non-crystalline Hf₁₈.₁₈Si₁₈.₁₈N₁₈.₁₈O₄₅.₄₅ (at.%), Mo_Hf defect by hybrid DFT (HSE06) (remark: this method failed its lab check in oxides; a learned potential made the glass) -> SD of the (+2/+1) level above EV over sites 0.32 eV, SD of the (+1/0) level above EV over sites 0.41 eV, SD of the (0/-1) level above EV over sites 0.43 eV
non-crystalline Y₄₀O₆₀ (at.%), Pd_Y defect by hybrid DFT (HSE06) (remark: this method failed its lab check; a learned potential made the glass) -> SD of the (+1/0) level above EV over sites 0.43 eV, SD of the (0/-1) level above EV over sites 0.60 eV, SD of the (-1/-2) level above EV over sites 0.24 eV, SD of the (-2/-3) level above EV over sites 0.37 eV, SD of the (+1/-1) level above EV over sites 0.48 eV, SD of the (-1/-3) level above EV over sites 0.29 eV